crystal, space group, functional, result
rhombohedral BiSbTe3, R3m, PBE+D3(BJ), "unit cell volume (hexagonal axes, Z = 3) 487.8 Å³; volume per atom 32.52 Å³"
monoclinic Ba4N4ClF, C2, r2SCAN, unit cell volume 443.1 Å³; number of atoms in the cell 20
RbSrErBr6, P-31c, r2SCAN+rVV10, unit-cell volume 691.2 Å³; number of formula units Z 2
orthorhombic Mg3Zn2Ga3, Cmcm, r2SCAN, unit cell volume 579.8 Å³; number of formula units Z 4
Cd3HfCl6, C2/m, rev-vdW-DF2, unit-cell volume 532.6 Å³; number of atoms in the cell 20
monoclinic Bi8Te5Se, P2/m, GFN1-xTB (tight binding), unit cell volume (14 atoms) 429.4 Å³
rhombohedral Cs3K3TeS2Se3, R3, HSE06, cell volume (hexagonal axes) 1474 Å³; number of formula units Z 3
trigonal VMoAs2, P3m1, PET-OMat-S (machine-learned potential), cell volume V (Z = 2) 126.6 Å³; volume per atom 15.82 Å³